{"formula": "Y7FeI12", "sg": "R-3", "xc": "r2SCAN+rVV10", "calculated band gap [eV]": 0.15}
{"formula": "NaCd(BF4)F2", "sg": "C2", "xc": "HSE06", "calculated band gap [eV]": 6.32}
{"formula": "forsterite (Mg2SiO4)", "sg": "Pnma", "measured": "band gap = 8.7 eV (forsterite, 300 K, normal-incidence specular reflectance)", "xc": "B3LYP", "calculated band gap [eV]": 6.99}
{"formula": "ZrTe2S6", "sg": "C2/m", "xc": "HSE06", "calculated band gap [eV]": 1.44}
{"formula": "LiCd2InSe2S2", "sg": "Pmc21", "xc": "HSE06", "calculated band gap [eV]": 1.94}
{"formula": "AgIn3P2Se2", "sg": "P-4m2", "xc": "r2SCAN+D3(BJ)", "calculated band gap [eV]": 0.41}
{"formula": "K2BaFe6O11", "sg": "P4bm", "xc": "r2SCAN+U", "calculated band gap [eV]": 2.88}
{"formula": "Ca8Bi4H2O", "sg": "I4/mmm", "xc": "HSE06", "calculated band gap [eV]": 1.25}
{"formula": "Zr2AsP", "sg": "R3m", "xc": "r2SCAN", "calculated band gap [eV]": 0.00}
{"formula": "VZrPtS6", "sg": "P3m1", "case": "constrained to the HfZrPtS6 lattice", "xc": "r2SCAN+D3(BJ)", "calculated band gap [eV]": 0.00}
{"formula": "TlNiFe2Cl8", "sg": "Cm", "xc": "r2SCAN+U+rVV10", "calculated band gap [eV]": 0.96}
{"formula": "K2Bi2O5", "sg": "P1", "xc": "r2SCAN", "calculated band gap [eV]": 2.35}